First-principles data

compound, symmetry, system, method, remark, result, observed
Mn2PdTa3, P4/mmm, -, r2SCAN meta-GGA, -, density of states within about 0.2 eV of the Fermi energy 0.446 states/eV per atom, -
YCrO3, Pnma, -0.8% uniaxial strain along [100], r2SCAN+rVV10, not the ground state; doubtful: the result may have an error that comes from the set-up or the analysis, m_e* 1.47 m_e, -
HfSe2(0001) covered by CaF2(111), -, -, r2SCAN+rVV10 with HSE06 band edges, -, valence-band offset (film minus the substrate) -3.74 eV; conduction-band offset (film minus the substrate) 4.76 eV, -
AuSn2, Pbca, -, r2SCAN meta-GGA, -, shear modulus 24.6 GPa; modulus of elasticity 65.8 GPa; Poisson's ratio 0.34; crystal density 9.75 g/cm³; hydrostatic bulk modulus 63.7 GPa; universal anisotropy index A^U 0.49, "Young's modulus = 103 GPa (interfacial layer, nanoindentation), density = 10.07 g/cm³ (ε, orthorhombic)"
Br2CeNdO2, P4mm, -, r2SCAN+rVV10, -, first-neighbor distance r(Ce–O) 2.35 Å; first-neighbor distance r(Nd–O) 2.36 Å; first-neighbor distance r(Nd–Br) 3.24 Å; first-neighbor distance r(Ce–Br) 3.26 Å, -
CdGe2Re3, P6/mmm, -, r2SCAN meta-GGA, -, volume 17.9 Å3/atom, -
CsPuSnTe3, P2_1/m, -, r2SCAN+rVV10, -, convex hull distance ΔE_hull 11 meV atom⁻¹; E_coh 3.64 eV atom⁻¹; crystal density 5.89 g/cm³; formation energy per atom including spin-orbit coupling -1.039 eV atom⁻¹, -
In3AlSb4, I-42m, -, r2SCAN+rVV10, -, ratio of bulk to shear moduli (K/G) 1.98; v_l 3.90 km/s; sound velocity v_T (shear mode) 2.14 km/s; average acoustic velocity 2.39 km/s; T_D 221 K; minimum lattice thermal conductivity κ_min 0.44 W/(m K), -
TlIF6, R-3m, -, HSE06 hybrid DFT, -, calculated minimum vertical band gap 4.835 eV; harmonic average of the effective mass of holes over crystal directions 3.946 m_e; median ħω of optical transitions 9.213 eV, -
FeO4Ru, P2_1/c, "(10-1) surface plane, top layer 2 O, then FeRu, from the bulk band edges", HSE06 hybrid DFT, -, CBM depth below vacuum 6.57 eV, -
La4MgAg3, Pmmm, -, r2SCAN meta-GGA, -, 400–700 nm absorption cross section per volume of a sphere in water in the small-particle limit 25 μm²/μm³; 700–1350 nm absorption cross section per volume of a sphere in water in the small-particle limit 6.6 μm²/μm³, -
Ba2Pd4In5, Fmmm, -, r2SCAN meta-GGA, -, 400–700 nm absorption cross section per volume of a sphere in water in the small-particle limit 28 μm²/μm³; 700–1350 nm absorption cross section per volume of a sphere in water in the small-particle limit 5.5 μm²/μm³, -
Pd2AuCuSn4, P-3m1, on the lattice of Co2AuCuSn4, HSE06 hybrid DFT, -, density of states within about 0.2 eV of the Fermi energy 0.261 states/eV per atom, -
CoNbO4, C2/m, -, r2SCAN meta-GGA, -, convex hull distance ΔE_hull 38 meV atom⁻¹; E_coh 5.95 eV atom⁻¹; crystal density 5.10 g/cm³, -
Co3Pd5, P4/mmm, -, PET-OMat-S (machine-learned potential), -, lowest zone-center optical phonon frequency (negative if imaginary) 61.55 1/cm, -
SbGaO3, Pm-3m, -, r2SCAN meta-GGA, -, ΔE_f -1.29 eV atom⁻¹, -